Simulation summary

r2SCAN gives Sn$_{3}$AlIn$_{2}$Au$_{4}$ (P3m1, no. 156) a 5d orbital population per Au atom (occupied states) of 9.6, an occupied Au 5d band center relative to the Fermi level of -5.42 eV, a 5s orbital population per In atom (occupied states) of 1.3, an occupied In 5s band center relative to the Fermi level of -5.67 eV, a 5p orbital population per In atom (occupied states) of 2.0 and an occupied In 5p band center relative to the Fermi level of -4.01 eV. r2SCAN predicts that Ni$_{4}$LaSrSi$_{2}$ (P$\bar{6}$m2, no. 187) has a 3p orbital population per Si atom (occupied states) of 3.3 and an occupied Si 3p band center relative to the Fermi level of -3.46 eV. r2SCAN predicts that Pt$_{3}$Gd$_{5}$ (P6$_{3}$/mcm, no. 193) has a 5d orbital population per Gd atom (occupied states) of 2.1, an occupied Gd 5d band center relative to the Fermi level of -2.37 eV, a 4f orbital population per Gd atom (occupied states) of 7.0, an occupied Gd 4f band center relative to the Fermi level of -5.63 eV, a 5d orbital population per Pt atom (occupied states) of 8.9 and an occupied Pt 5d band center relative to the Fermi level of -3.64 eV. r2SCAN+rVV10 predicts that C$_{7}$H$_{5}$N$_{3}$OS (P2$_{1}$/c, no. 14) has a 2p orbital population per N atom (occupied states) of 3.4, a centre of gravity of the occupied N 2p states with respect to the top of the valence band of -5.06 eV, a 3p orbital population per S atom (occupied states) of 4.3 and a centre of gravity of the occupied S 3p states with respect to the top of the valence band of -1.37 eV. r2SCAN gives La2RhPd3As4 (P-4m2) a 4d orbital population per Pd atom (occupied states) of 9.2, an occupied Pd 4d band center relative to the Fermi level of -3.81 eV, a 4s orbital population per As atom (occupied states) of 1.6, an occupied As 4s band center relative to the Fermi level of -11.59 eV, a 4p orbital population per As atom (occupied states) of 3.5 and an occupied As 4p band center relative to the Fermi level of -3.96 eV. r2SCAN predicts that Ga$_{2}$Mn$_{2}$YC (P4/mmm, no. 123) has a 4d orbital population per Y atom (occupied states) of 2.1, an occupied Y 4d band center relative to the Fermi level of -2.74 eV, a 3d orbital population per Mn atom (occupied states) of 5.6, an occupied Mn 3d band center relative to the Fermi level of -2.90 eV, a 4s orbital population per Ga atom (occupied states) of 1.1 and an occupied Ga 4s band center relative to the Fermi level of -7.28 eV. r2SCAN predicts that Hg$_{3}$Na$_{6}$F$_{14}$ (P3, no. 143) has a 5d orbital population per Hg atom (occupied states) of 9.7, a centre of gravity of the occupied Hg 5d states with respect to the top of the valence band of -4.21 eV, a 2p orbital population per F atom (occupied states) of 5.7 and a centre of gravity of the occupied F 2p states with respect to the top of the valence band of -1.70 eV. r2SCAN predicts that PbTiO3 (C2/c) has a 2p orbital population per O atom (occupied states) of 4.9 and a centre of gravity of the occupied O 2p states with respect to the top of the valence band of -2.35 eV. r2SCAN predicts that CrTiB$_{4}$ (Immm, no. 71) has a 3d orbital population per Ti atom (occupied states) of 2.9, an occupied Ti 3d band center relative to the Fermi level of -3.62 eV, a 3d orbital population per Cr atom (occupied states) of 5.0, an occupied Cr 3d band center relative to the Fermi level of -2.85 eV, a 2p orbital population per B atom (occupied states) of 2.6 and an occupied B 2p band center relative to the Fermi level of -5.71 eV. r2SCAN gives Ga$_{5}$In$_{7}$ (Pmm2, no. 25) a 4p orbital population per Ga atom (occupied states) of 1.8 and an occupied Ga 4p band center relative to the Fermi level of -3.86 eV. r2SCAN predicts that HfSc$_{3}$Si$_{8}$ (Pmm2, no. 25) has a 3d orbital population per Sc atom (occupied states) of 2.1, an occupied Sc 3d band center relative to the Fermi level of -2.09 eV, a 5d orbital population per Hf atom (occupied states) of 3.4, an occupied Hf 5d band center relative to the Fermi level of -2.92 eV, a 3p orbital population per Si atom (occupied states) of 2.8 and an occupied Si 3p band center relative to the Fermi level of -3.43 eV. r2SCAN predicts that TaMnCoIr (Pmmm) has a 5d orbital population per Ir atom (occupied states) of 8.0 and an occupied Ir 5d band center relative to the Fermi level of -4.12 eV. r2SCAN predicts that Ga$_{2}$In$_{2}$MgBa (P$\bar{3}$m1, no. 164) has a 4s orbital population per Ga atom (occupied states) of 1.3, an occupied Ga 4s band center relative to the Fermi level of -5.94 eV, a 4p orbital population per Ga atom (occupied states) of 2.5 and an occupied Ga 4p band center relative to the Fermi level of -2.70 eV. r2SCAN gives Al$_{4}$Ni$_{3}$Mn (Pmmm, no. 47) a 3d orbital population per Mn atom (occupied states) of 5.9, an occupied Mn 3d band center relative to the Fermi level of -2.54 eV, a 3d orbital population per Ni atom (occupied states) of 9.0, an occupied Ni 3d band center relative to the Fermi level of -2.37 eV, a 3p orbital population per Al atom (occupied states) of 2.4 and an occupied Al 3p band center relative to the Fermi level of -4.42 eV. r2SCAN gives AlCoFeNb (F$\bar{4}$3m, no. 216) a 3p orbital population per Al atom (occupied states) of 2.5 and an occupied Al 3p band center relative to the Fermi level of -3.53 eV. r2SCAN+rVV10 gives ScLa$_{3}$Ba$_{3}$Te$_{8}$ (R$\bar{3}$m, no. 166) a 5p orbital population per Ba atom (occupied states) of 6.0, an occupied Ba 5p band center relative to the Fermi level of -14.56 eV, a 5d orbital population per La atom (occupied states) of 2.0, a 4f orbital population per La atom (occupied states) of 0.2, an occupied La 4f band center relative to the Fermi level of -2.75 eV and a 3d orbital population per Sc atom (occupied states) of 1.7.